DFT results

- A15 Mo3Os in Pm-3n: OFR2 unit cell volume 121.3 Å³, number of atoms in the cell 8, volume per atom 15.16 Å³
- HgPt4 in R-3m, #166: OFR2 unit cell volume (hexagonal axes, 15 atoms) 240.1 Å³
- diamminenickel(II) iodide (Ni(NH3)2I2) in Imm2, #44: r²SCAN+rVV10 unit cell volume 339.7 Å³, number of atoms in the cell 22
- 4H-niobium(IV) selenide: r²SCAN+rVV10 unit cell volume (12 atoms) 267.0 Å³
- Cl4GaSb2Te2 in P-1, #2: r²SCAN+rVV10 unit cell volume 2190 Å³, number of formula units Z 8
- BaMgO8Si2Zn2 in P-3, #147: LDA unit cell volume (Z = 1) 156.6 Å³, volume per atom 11.19 Å³
- RhZr2 in I4/mmm, #139: PBEsol unit cell volume 112.1 Å³, number of atoms in the cell 6
- Ga3LaNi in I-4m2, #119: r2SCAN unit cell volume 186.0 Å³, number of formula units Z 2
- KRbS4Sc2 in P-6m2, #187: r2SCAN unit cell volume (8 atoms) 189.2 Å³
- Sn4Se5S3 in Cm: PBEsol unit cell volume 604.9 Å³, number of formula units Z 2, volume per atom 25.20 Å³
- Al3As2CuSe2 in P-4m2, #115: HSE06 unit cell volume 179.4 Å³, number of formula units Z 1
- C2H12F6N6Ti in C2/m: PET-OMat-S+D3(BJ) (machine-learned potential) unit cell volume (54 atoms) 525.4 Å³
- CuMo in Pmma, #51: HSE06 unit cell volume 54.65 Å³, number of atoms in the cell 4, volume per atom 13.66 Å³
- Ag2CuSn in Pm, #6: SevenNet-0 (machine-learned potential) unit cell volume 142.6 Å³, number of formula units Z 2, volume per atom 17.82 Å³
- CoTi in Pm-3m, #221: LDA (remark: doubtful) unit cell volume 24.44 Å³, number of formula units Z 1, volume per atom 12.22 Å³
- CaHfPb2O6 in F-43m: SevenNet-l3i5 (machine-learned potential) unit cell volume 589.8 Å³, number of formula units Z 4